DFT results

## Nb3GaO9 in Pmc21, p-type conduction
HSE06 with spin–orbit coupling results
Seebeck coefficient (1e+18 cm⁻³ doping, 300 K): 686 μV K⁻¹
Seebeck coefficient (1e+19 cm⁻³ doping, 300 K): 488 μV K⁻¹
Seebeck coefficient (1e+20 cm⁻³ doping, 300 K): 291 μV K⁻¹
Seebeck coefficient (1e+21 cm⁻³ doping, 300 K): 109 μV K⁻¹

## α-quartz silica, carbon substituting for oxygen neighboring hafnium substituting for silicon
HSE06 results
remark: C_O–Hf_Si(+4) can rearrange into a lower defect; C_O–Hf_Si(+4) has rearranged away from the named sites; C_O–Hf_Si(+4) may not be converged; the host may rearrange around C_O–Hf_Si(+4)
pair binding energy for E_F at the VBM (> 0 is attractive): 2.45 eV

## PbAg4P10 in R3m
r2SCAN results
energy separation between the two highest valence bands: 0.23 eV

## Mn2I3Br3 in Pm
r2SCAN results
mean Mn spin magnetic moment including the spin polarization it induces: 4.2 Bohr magnetons

## BaSiTeO6 in P312
r2SCAN results
dν/dP of the highest-wavenumber mode: 4.9 cm-1/GPa
γ_i of the highest-frequency mode: 0.73
minimum mode Grüneisen parameter for frequencies at or above 50 cm-1: 0.06
K: 110 GPa

## hexagonal gallium nitride, +2.4% [1-100] uniaxial strain, lateral dimensions fixed
PBEsol results
E_strain: 6.714 meV atom⁻¹
longitudinal stress in uniaxial tension (+) or compression (−): 7.980 GPa

## amorphous Hf0.7Sn0.3O2 on 4H-SiC
dielectric-dependent PBE0 results
remark: a learned potential made the glass
computed energy gap of the insulator: 4.969 eV

## Bi4O7 in P-1, nitrogen substituting for oxygen, Wyck. 2i, x/a = 0.11, y/b = 0.91, z/c = 0.77
r2SCAN with HSE06 band edges results
triple donor level (3+/2+) above E_v: 0.56 eV
triple donor level (3+/2+) below E_c: 1.63 eV

## LaK3Ge2O7 in P63/mmc
r2SCAN results
per-atom electron population of the occupied K(3p) states: 6.0
centroid of the occupied K 3p PDOS (E_VBM = 0): -12.25 eV
per-atom electron population of the occupied La(5d) states: 1.2
centroid of the occupied La 5d PDOS (E_VBM = 0): -2.10 eV
per-atom electron population of the occupied La(4f) states: 0.3
centroid of the occupied La 4f PDOS (E_VBM = 0): -1.24 eV

## Al2ZnGeSb4 in I-42m, temperature: 300
derived from AMSET without the carriers' screening of phonons (r2SCAN's bands fitted to HSE06's, with spin-orbit coupling), and from the phonons' Boltzmann equation (r2SCAN) results
dimensionless figure of merit at 600 K, optimised over electron concentration, with the phonon thermal conductivity scaled from 300 K: 0.22

## Li4Pa3PuS8 in R-3m
r2SCAN results
energy above the convex hull: 52 meV atom⁻¹
atomisation energy per atom: 5.02 eV atom⁻¹
D_calc: 6.11 g/cc

## MgZnGeO4 in P4122
r2SCAN results
elastic stiffness constant C11: 315 GPa
elastic stiffness constant C12: 87.5 GPa
elastic stiffness constant C13: 141 GPa
elastic stiffness constant C33: 248 GPa
elastic stiffness constant C44: 117 GPa
elastic stiffness constant C66: 59.1 GPa

## Ti2Ni2PtCuAl2 in P-4m2
r2SCAN results
volume-specific absorption cross-section σ_abs/V of a small sphere in H₂O (400–700 nm): 12 μm²/μm³
volume-specific absorption cross-section σ_abs/V of a small sphere in H₂O (700–1350 nm): 7.7 μm²/μm³

## Al4Rh2Sc5 in Pbam
r2SCAN results
d_NN(Sc–Rh): 2.62 Å
d_NN(Rh–Al): 2.70 Å
d_NN(Sc–Al): 2.96 Å

## MgBa5 in P-62m
PET-OMat-S (machine-learned potential) results
average volume per atom: 54.5 Å^3/atom

## VK3O3S in P21/m, vacant vanadium site
r2SCAN with HSE06 band edges results
remark: further charges may be stable
zero-phonon transition energy for hole capture by the q = 0 defect: 3.03 eV
Franck–Condon relaxation energy on hole trapping by the 0 charge state: 0.86 eV
mean energy of the phonons coupled to hole capture by a centre of charge 0: 72 meV
lower limit of the Huang-Rhys parameter for hole capture at q = 0: 11.9
classical barrier height E_b for nonradiative h⁺ capture at q = 0: 1.38 eV
luminescence band maximum for radiative capture of a hole by the defect with charge 0: 2.18 eV